Computed values

Formula, Symmetry, Theory, Remark, Bulk-to-shear modulus ratio, Longitudinal speed of sound [km/s], Transverse sound velocity [km/s], Average elastic wave velocity vm [km/s], θ_Debye [K], Minimum lattice contribution to the thermal conductivity [W/m-K]
Cu3ScO6, Cmmm, r2SCAN meta-GGA, -, 2.43, 7.45, 3.84, 4.30, 591, 1.8
Cs2ReF6, P-3m1, r2SCAN meta-GGA, -, 2.11, 2.76, 1.49, 1.66, 185, 0.45
Ho2 Ni3 Si5, Ibam, r2SCAN meta-GGA, "metallic, and in good metals electrons carry most of the heat", 1.75, 5.96, 3.40, 3.78, 459, 1.2
La3 Sc1 Sn12, P4/mmm, r2SCAN meta-GGA, "metallic, and in good metals electrons carry most of the heat", 2.62, 3.53, 1.78, 1.99, 198, 0.44
Ag4 Rh1 Zn5, P4/mmm, r2SCAN meta-GGA, "metallic, and in good metals electrons carry most of the heat", 2.94, 4.23, 2.04, 2.30, 277, 0.76
Co25 Ni4, I-43m, r2SCAN meta-GGA, "metallic, and in good metals electrons carry most of the heat", 3.40, 5.74, 2.64, 2.97, 400, 1.3
Ag1 Se4 Te1, P2/c, r2SCAN+rVV10, "metallic, and in good metals electrons carry most of the heat", 6.94, 2.86, 1.00, 1.13, 112, 0.30
Ir2 La1 Rh4, I4/mmm, r2SCAN meta-GGA, "metallic, and in good metals electrons carry most of the heat", 2.85, 4.90, 2.40, 2.69, 316, 0.84
C12H8FeN4S2, C2/c, r2SCAN+rVV10, -, 2.05, 4.92, 2.68, 2.99, 396, 1.1
CaS2O3·6H2O, P-1, r2SCAN+rVV10, -, 2.16, 5.27, 2.82, 3.15, 449, 1.4
Fe1 La1 Rh1 Si2, I-4m2, r2SCAN meta-GGA, "metallic, and in good metals electrons carry most of the heat", 1.62, 5.43, 3.16, 3.51, 404, 0.98
NdAuSb2, P4/nmm, r2SCAN+rVV10, "metallic, and in good metals electrons carry most of the heat", 2.41, 3.55, 1.84, 2.05, 209, 0.47
C2 Cs1 Cu1, P4_2/mmc, r2SCAN meta-GGA, -, 2.49, 3.74, 1.91, 2.14, 210, 0.46
HfTiCoIn, P4mm, r2SCAN meta-GGA, "metallic, and in good metals electrons carry most of the heat", 2.45, 4.47, 2.30, 2.58, 296, 0.75
Cl9 In2 Nb3, C2/m, r2SCAN meta-GGA, -, 2.41, 2.31, 1.19, 1.34, 134, 0.30
C12H11CuIN3O, P-1, r2SCAN+rVV10, -, 2.63, 2.91, 1.46, 1.64, 222, 0.67